Simulation summary

AlP3, (10-11) film, about 10 Å thick, with Ga for the outermost Al
functional: HISS
calculated min. direct gap: 1.568 eV

Bi3PS3Te3 in Pm
functional: DFT-HSE06
calculated min. direct gap: 0.458 eV